{"compound": "vacancy-ordered double perovskite Cs2PtCl6", "space_group": "Fm-3m", "method": "r2SCAN+rVV10 shifted to the HSE06 gap", "lowest photon energy with direct absorption coefficient α_dir ≥ 10 μm⁻¹ [eV]": 4.13, "optical absorption coefficient for vertical transitions at a wavelength of 589 nm [per μm]": 0.00, "ideal solar cell efficiency η (thickness L = 0.5 μm, direct absorption) [%]": 0.7}
{"compound": "Sr3ZnIrO6", "space_group": "No. 15", "method": "r2SCAN shifted to the HSE06 gap", "lowest photon energy with direct absorption coefficient α_dir ≥ 10 μm⁻¹ [eV]": 1.76, "ideal solar cell efficiency η (thickness L = 0.5 μm, direct absorption) [%]": 23.0}
{"compound": "cubic Bi2Sn2O7", "method": "r2SCAN shifted to the HSE06 gap", "lowest photon energy with direct absorption coefficient α_dir ≥ 10 μm⁻¹ [eV]": 4.79, "optical absorption coefficient for vertical transitions at a wavelength of 589 nm [per μm]": 0.00, "ideal solar cell efficiency η (thickness L = 0.5 μm, direct absorption) [%]": 0.0}
{"compound": "aluminate sodalite Ca4Al6WO16", "space_group": "No. 217", "method": "r2SCAN shifted to the HSE06 gap", "lowest photon energy with direct absorption coefficient α_dir ≥ 10 μm⁻¹ [eV]": 6.45, "optical absorption coefficient for vertical transitions at a wavelength of 589 nm [per μm]": 0.00, "ideal solar cell efficiency η (thickness L = 0.5 μm, direct absorption) [%]": 0.0}